crystal; symmetry; method; remark; result
Gd5Re2C7; Cmmm, No. 65; PBE+U; another spin order may be lower; magnetic moment per formula unit 35.39 μB
BeHSCl; Cc, No. 9; r²SCAN; -; total spin moment per formula unit 0.00 μB
RbP; P212121, No. 19; r²SCAN+rVV10; -; magnetic moment 0.00 μB per formula unit
KUO2(BO3); P1, No. 1; r²SCAN+rVV10; -; magnetic moment 0.00 μB/formula unit
MnPt3Ga2; P-3m1, No. 164; OFR2; not the ground state; total spin moment 4.04 μB per formula unit
Ca6PtP2; P-62m; r²SCAN+rVV10; -; net moment 0.67 μB/formula unit
Li3Mn4Ni4Ge4; R3m; r²SCAN; -; total magnetic moment 15.25 μB/formula unit
MnFe3C; Pm-3m, No. 221; OFR2; -; total spin moment 3.1 μB per formula unit